Calculated properties

PtNi3Si4 (P21)
functional: MACE-MPA-0 (machine-learned potential)
cell volume V: 207.5 Å³
number of formula units Z: 2

SrIr2GeAs (I4mm)
functional: DFT-r2SCAN
cell volume V (Z = 2): 200.0 Å³

Ta2NbC2 (C2/c)
functional: DFT-PBEsol
cell volume V (Z = 4): 254.7 Å³

Sc2TiVSi2 (P-4m2)
functional: DFT-PBE
cell volume V (6 atoms): 104.6 Å³

K2Ce(PO4)2 (I41/amd)
functional: HSE06+D3
cell volume V: 806.5 Å³
number of atoms in the cell: 52
volume per atom: 15.51 Å³

wurtzite InAs (P63mc)
functional: PET-MAD-S 1.6 (machine-learned potential)
cell volume V (Z = 2): 113.7 Å³

Sn3GeSi10 (R3m)
functional: SCAN+rVV10
cell volume V (hexagonal axes, Z = 3): 961.0 Å³

Be3HgS4 (P-43m)
functional: DFT-HSE06
cell volume V: 135.2 Å³
number of atoms in the cell: 8
volume per atom: 16.90 Å³

IrNiCuAl3 (P4mm)
functional: AM05
cell volume V (Z = 1): 75.83 Å³

Th4CdCu (I422)
functional: SevenNet-0 (machine-learned potential)
cell volume V (Z = 2): 336.1 Å³

Cu2NiF5 (Cmcm)
functional: DFT-r2SCAN
cell volume V: 408.6 Å³
number of atoms in the cell: 32

In4Al2As3Sb3 (P3m1)
functional: DFT-PBEsol
cell volume V (Z = 1): 352.9 Å³
volume per atom: 29.41 Å³

Ti2Ni3 (C2/m)
functional: SOGGA
cell volume V (Z = 2): 122.2 Å³
volume per atom: 12.22 Å³

Pb2HgS2Se (P3m1)
functional: DFT-PBEsol
cell volume V: 147.8 Å³
number of formula units Z: 1

ScInN2 (P4/mmm)
functional: rSCAN
cell volume V: 47.94 Å³
number of formula units Z: 1

ZrSSe (R3m)
functional: DFT (LDA)
cell volume V (hexagonal axes): 198.9 Å³
number of formula units Z: 3

Ba2AgIn (P4/mmm)
functional: DFT-r2SCAN
cell volume V (Z = 1): 146.4 Å³
volume per atom: 36.59 Å³

YAgGe (P-62m)
functional: DFT-PBEsol
cell volume V (9 atoms): 179.5 Å³

Sb3Te4 (Cmmm)
functional: MACE-MPA-0 (machine-learned potential)
cell volume V: 479.8 Å³
number of atoms in the cell: 14
volume per atom: 34.27 Å³

Ca4NSbBr2 (I-4m2)
functional: PBE+D3
cell volume V: 426.8 Å³
number of atoms in the cell: 16

Sr2Pt3AuSi4 (P-4m2)
functional: DFT-r2SCAN
cell volume V: 186.7 Å³
number of formula units Z: 1

Cr2FeIr3 (Cmmm)
functional: DFT-r2SCAN
cell volume V: 160.9 Å³
number of atoms in the cell: 12

Hf3InP (Cmcm)
functional: DFT-r2SCAN
cell volume V: 414.2 Å³
number of atoms in the cell: 20
volume per atom: 20.71 Å³

Pb2Mo3O8 (R3m)
functional: DFT-r2SCAN
cell volume V (hexagonal axes): 578.4 Å³
number of formula units Z: 3